r2SCAN meta-GGA run on S-doped type-A CoSi2/Si(111) interface (S on Si site), areal density 1.95 × 10¹⁴ cm⁻² (remark: a nearly equal site gives another shift; a lone dopant may differ; an idealized interface; this method failed its lab check) finished: electron barrier = 0.39 eV, hole barrier = 0.38 eV
PBEsol+DMFT run on WCr5 (space group Cmmm) finished: computed band gap = 0.0 eV
r2SCAN+U and HSE06 run on Y2ScVO6 (space group R3, #146) finished: strongest infrared line = 417 cm-1, strongest infrared line's intensity = 3375 km/mol, total infrared intensity = 10453 km/mol, highest polar longitudinal frequency = 704 cm-1
HSE06 hybrid DFT run on Ca2ZnSn (space group Fm-3m, #225) finished: computed band gap with spin-orbit coupling = 0.00 eV
DFT (PBEsol) run on LaLuY2O6 (space group Pm, #6) finished: shear modulus (Hill average) = 43.12 GPa, Young's modulus (Hill average) = 117.4 GPa, highest zone-centre vibration of the computed cell = 575.7 cm⁻¹, energy of mixing from LaYO3 and LuYO3 in the P2/m structure = 2.791 meV/atom, Poisson's ratio (Hill average) = 0.361, longitudinal speed of sound in a polycrystal = 5.287 km/s
MS0 run on γ-NaAlO2 finished: computed smallest direct gap = 4.391 eV
r2SCAN + SOC run on Fe2Ni8B (space group Immm, #71) finished: magnetic anisotropy constant = 0.55 MJ/m³, magnetic anisotropy energy = 0.040 meV per magnetic atom, magnetic anisotropy field = 1.4 T, magnetic hardness parameter = 0.82, bound on the energy product = 203 kJ/m³, spin magnetisation = 1.01 T
r2SCAN+rVV10 run on Cu2SiSeS2 (space group Imm2) finished: density = 4.51 g/cm³, energy above competing phases = 3 meV/atom, cohesive energy = 4.15 eV/atom
r2SCAN meta-GGA run on HgSnAs2 (space group I-42d, #122), (2 1 1) surface plane finished: surface energy = 0.5 J/m²
r2SCAN+U run on NaMnInF6 (space group P42nm, #102) finished: volume = 14 Å³ per atom
SCAN run on GaAlB2N4 (space group Cm) (remark: doubtful: it includes the strain energy of another functional's geometry) finished: formation energy = -1.0 eV per atom
r2SCAN meta-GGA run on YInSi (space group Cmcm, #63) finished: interband ε2 (3 eV) = 14, interband ε2 (5 eV) = 7.3